Calculated properties

formula; symmetry; functional; remark; result
CsPbCl2Br perovskite; P4/mmm; DFT (PBE); -; "unit cell volume 201.0 Å³; number of formula units Z 1"
Ca7Sn3N2; Cmmm; r2SCAN meta-GGA; -; "conventional cell volume 577.0 Å³; number of atoms in the cell 24"
ZnPbTi4N2; P-6m2; r2SCAN+SOC; -; "unit cell volume 112.1 Å³; number of atoms in the cell 8"
perovskite YbFeO3; -; r2SCAN+rVV10; -; unit cell volume (20 atoms) 216.8 Å³
Al3InPAsSb2; Cm; HSE06 hybrid DFT; -; "unit cell volume 425.6 Å³; number of formula units Z 2; volume per atom 26.60 Å³"
AgNiCoF6; C2/c; r2SCAN+U; -; volume of the conventional unit cell (36 atoms) 477.0 Å³
AlB5P6; Pm; rev-vdW-DF2; -; volume of the conventional unit cell (Z = 1) 156.8 Å³
ordered TiMo0.5W0.5Ge2Si2; C222; HISS; -; cell volume (24 atoms) 342.1 Å³
WZnAl2; Fmmm; r2SCAN+SOC; -; "volume of the conventional unit cell (Z = 4) 233.3 Å³; volume per atom 14.58 Å³"
Sr2Ca2SiGe3N4; Pm; N12; -; "cell volume (12 atoms) 195.6 Å³; volume per atom 16.30 Å³"
Hf2Ti3N5; I4/mmm; r2SCAN meta-GGA; -; "unit cell volume 208.8 Å³; number of formula units Z 2"
AuCu5In2; I4/mmm; r2SCAN+SOC; -; "unit cell volume 234.1 Å³; number of atoms in the cell 16"
Mg2V4O9; C2/c; HSE06 hybrid DFT; -; "unit cell volume (60 atoms) 595.8 Å³; volume per atom 9.930 Å³"
PdTe2; P-3m1; rVV10; -; "unit cell volume 78.47 Å³; number of formula units Z 1"
LaSe2; P21/c; HSE06+D3; -; "unit-cell volume (Z = 4) 297.0 Å³; volume per atom 24.75 Å³"
C2H6K3O8P; P-1; r2SCAN+rVV10; -; volume of the conventional unit cell (Z = 2) 474.8 Å³
LiOH·H2O; Cm; r2SCAN+D4; -; "volume of the unit cell 89.76 Å³; number of formula units Z 2"
SrPb2Si2; P-3m1; MACE-MPA-0 (machine-learned potential); -; "unit cell volume (Z = 1) 143.7 Å³; volume per atom 28.74 Å³"
HfTiVS6; P312; r2SCAN+D3(BJ); -; "unit-cell volume 176.5 Å³; number of atoms in the cell 9"
Bi3AlO; Pm-3m; MACE-MPA-0 (machine-learned potential); -; "cell volume V 130.1 Å³; number of formula units Z 1"
CaMgAg2; R-3m; r2SCAN meta-GGA; -; "unit-cell volume (hexagonal axes) 274.2 Å³; number of formula units Z 3"
Cu2Ti5O12; P21/c; r2SCAN+U+rVV10; -; "conventional cell volume 387.6 Å³; number of formula units Z 2; volume per atom 10.20 Å³"
PdAuIn8; C222; PET-OMAD-S (machine-learned potential); -; "cell volume 470.6 Å³; number of formula units Z 2"
NbMoN2; P3m1; DFT (PBEsol); -; "conventional cell volume (Z = 1) 49.08 Å³; volume per atom 12.27 Å³"
mcbirneyite (Cu3V2O8); -; HSE06 hybrid DFT; -; "unit cell volume 165.2 Å³; number of atoms in the cell 13"
LaRuGe; P4/nmm; DFT (PBEsol); -; "unit cell volume 128.4 Å³; number of atoms in the cell 6"
Na2H(OH); Pm; DFT (PBEsol); -; "conventional cell volume (20 atoms) 234.8 Å³; volume per atom 11.74 Å³"
Cr3MnSe4; P2/m; DFT-LDA; not the ground state; "conventional cell volume (8 atoms) 132.3 Å³; volume per atom 16.54 Å³"
Ta2AgPd3Cu2; I4/mmm; EAM (force field); doubtful: it relaxed to a cell whose proportions differ from the given one's by over 8%; "unit-cell volume 500.5 Å³; number of formula units Z 4"
ordered Hf0.25Zr0.75P; P-3m1; PET-OMat-S (machine-learned potential); -; "cell volume 296.8 Å³; number of atoms in the cell 16"
cubic Tl2SiF6; Fm-3m; DFT (PBEsol); -; "volume of the unit cell 592.5 Å³; number of atoms in the cell 36"
HfPt6Ga; P4/mmm; TM; -; unit cell volume (8 atoms) 122.2 Å³